Computed values

La3TlRb4O8 in R-3m; r2SCAN; electrons per atom (filled shells, La 5d) 1.2; band centre from the valence band top (filled shells, La 5d) -1.51 eV; electrons per atom (filled shells, La 4f) 0.2; band centre from the valence band top (filled shells, La 4f) -0.61 eV; electrons per atom (filled shells, O 2p) 4.9; band centre from the valence band top (filled shells, O 2p) -0.94 eV
MgTi4N5 in Immm, (011) surface, ending in half a plane of Mg over N; r2SCAN; tensile surface stress averaged over directions 2.1 N/m
TcNa3O4 in P2/c; r2SCAN; mean spins with what they induce (Tc) 2 μB
SrPtAs in P63/mmc; r2SCAN; states at Fermi level with spin-orbit coupling 0.64 per eV per atom
cubic perovskite potassium zinc fluoride; r2SCAN; mean phonon frequency (K) 128 cm-1; mean phonon frequency (Zn) 201 cm-1; mean phonon frequency (F) 248 cm-1
TcTi3AlCo8Si16O51 in P1; r²SCAN+U+rVV10; density 2.79 g/cm³; energy above competing phases 95 meV/atom
InSb2Se4 in C2/m, C2/m order with 40% unlike pairs; rev-vdW-DF2; calculated band gap 0.0 eV
CoCrN2 in I-42d; r2SCAN; bulk modulus 193 GPa
ZnGePAs in Cc; mTASK; calculated band gap 1.7 eV
Al6Ga12In in R-3m; r2SCAN; absorption of a small sphere in water (400 to 700 nm) 4.5 μm²/μm³; absorption of a small sphere in water (700 to 1350 nm) 1.0 μm²/μm³
Sr3Cu2O4Cl2 in I4/mmm; r2SCAN; hole mass (in the ab plane) 0.35 m_e
Zn2Pt2Mg in C2/m; r2SCAN; plasma frequency 7.06 eV; rms Fermi velocity 9.50 ×10⁵ m/s; resistivity times mean free path 9.60 ×10⁻¹⁶ Ω m²; lowest plasma frequency 6.72 eV; highest plasma frequency 7.27 eV; resistivity times mean free path along best axis 8.56 ×10⁻¹⁶ Ω m²